Compound  Symmetry  Method  Result
VCrB  Pnma  r2SCAN  interband ε2 (3 eV) 26; interband ε2 (5 eV) 11
Ba2AuGa7  P4mm  r2SCAN  interband ε2 (3 eV) 15; interband ε2 (5 eV) 5.6
tetragonal AuGaZr<sub>2</sub>  P4/mmm, tetragonal  r2SCAN  interband ε2 (3 eV) 15; interband ε2 (5 eV) 9.7
tetragonal Au<sub>3</sub>La<sub>4</sub>Sb<sub>8</sub>  P-4m2, tetragonal  r2SCAN+rVV10  interband ε2 (3 eV) 14; interband ε2 (5 eV) 7.4
tetragonal AgSnSr<sub>2</sub>  P4/mmm, tetragonal  r2SCAN  interband ε2 (3 eV) 6.7; interband ε2 (5 eV) 3.9
tetragonal CoGa<sub>2</sub>Rh  P4/mmm, tetragonal  r2SCAN  interband ε2 (0.5 eV) 39; interband ε2 (0.75 eV) 29; interband ε2 (1 eV) 27; interband ε2 (1.25 eV) 25; interband ε2 (1.5 eV) 20; interband ε2 (2 eV) 16
orthorhombic AgMg<sub>2</sub>N  Cmcm, orthorhombic  r2SCAN  interband ε2 (3 eV) 5.1; interband ε2 (5 eV) 3.8
tetragonal CaCuLa<sub>2</sub>  P4mm, tetragonal  r2SCAN  interband ε2 (3 eV) 7.4; interband ε2 (5 eV) 4.1